Compound	Space group	Method	Electronic heat capacity coefficient γ [mJ/(mol K²)]
IrCo₄Ni₂	R3m	PBEsol+DMFT	101.29